* amorphous S-As-Si (14 at.% As and 7 at.% Si, balance S): a learned potential dens. 2.222 g/cc, number density n 35.422 atoms/nm³, average CN 2.281
* BaMg2Pt (space group Cmcm): r2SCAN+rVV10 crystallographic density Dx 6.00 g/cc, energy above the lowest-energy combination of other phases -19 meV atom⁻¹, E_coh per atom 3.59 eV atom⁻¹, density of states at the Fermi level 0.55 per eV per atom
* MoO (molybdenum oxide) (space group P4₂/mmc, #131): r2SCAN+U crystallographic density Dx 6.50 g/cc, energy above the lowest-energy combination of other phases 245 meV atom⁻¹
* Ga₂Li₂S₃Se (space group R3m, #160): r2SCAN+D3(BJ) crystallographic density Dx 3.386 g/cc, average nearest-neighbor distance 2.434 angstrom, lattice constant a 3.553 angstrom, lattice constant c 44.19 angstrom, average nearest-neighbor distance at the 4-coordinate Li site 2.521 angstrom